Calculated properties

According to r2SCAN, CaZrO₃ (calcium zirconate) in R-3c, rhombohedral has a unit cell volume (hexagonal axes) of 394.7 Å³ and a number of atoms in the cell of 30.
At the r2SCAN level, NdScGe in I4/mmm, tetragonal shows a unit cell volume of 299.3 Å³ and a number of atoms in the cell of 12.
According to PBEsol, Sc2TlInSe4 in P2/m has a cell volume (Z = 1) of 197.0 Å³ and a volume per atom of 24.62 Å³.
According to HISS, Mn2OsC6As6 in P-31m has a cell volume of 340.5 Å³ and a number of formula units Z of 1.
According to PBEsol, Co₅Al₂ in R-3m, rhombohedral has a volume of the conventional unit cell (hexagonal axes) of 233.3 Å³ and a number of formula units Z of 3.
At the PBEsol level, rock-salt gallium arsenide shows a volume of the conventional unit cell of 149.6 Å³ and a number of formula units Z of 4.
At the PBEsol level, Sc₂MgO₄ in R3m, rhombohedral shows a cell volume (hexagonal axes, 21 atoms) of 253.7 Å³ and a volume per atom of 12.08 Å³.
At the r2SCAN level, Pt in Fm-3m shows a unit-cell volume (4 atoms) of 61.31 Å³.
At the LAK level, YAu₂As₂ in P-3m1, trigonal shows a unit cell volume (5 atoms) of 112.8 Å³.
At the r2SCAN level, Ca₂PuO₅ in C2/c, monoclinic shows a cell volume V (32 atoms) of 479.0 Å³.
At the MACE-MPA-0 (machine-learned potential) level, LiTbPb in F-43m shows a conventional cell volume (Z = 4) of 295.5 Å³.
According to r2SCAN, mu-Nb6Fe7 in R-3m has a volume of the unit cell (hexagonal axes) of 564.7 Å³ and a number of atoms in the cell of 39.
According to MACE-MPA-0 (machine-learned potential), PdNi₇ in P2/m, monoclinic has a unit cell volume (8 atoms) of 92.50 Å³ and a volume per atom of 11.56 Å³.
According to r²SCAN+rVV10, LaBi₂Cu₂O₄Te₂ in I4/mmm, tetragonal has a unit cell volume (Z = 2) of 416.9 Å³.
At the PBE+U level, Eu₄ZrZn₁₅ in R-3m, rhombohedral shows a cell volume V (hexagonal axes, Z = 3) of 1274 Å³.
According to r²SCAN+D3(BJ), ordered In₀.₇₅Ga₀.₂₅As₀.₇₅Sb₀.₂₅ in Cm, monoclinic has a unit-cell volume of 449.4 Å³ and a number of atoms in the cell of 16.